DFT results

C26H22CuN4O10 in P-1, no. 2 by r2SCAN+rVV10 → E_hull 327 meV per atom, E_coh 5.04 eV/atom, density 1.68 g/cc
In2GaNAs2 in I-4m2, no. 119 by PET-MAD-S 1.6 (machine-learned potential) → lowest optical phonon frequency at Γ (imaginary shown as negative) 60.88 cm-1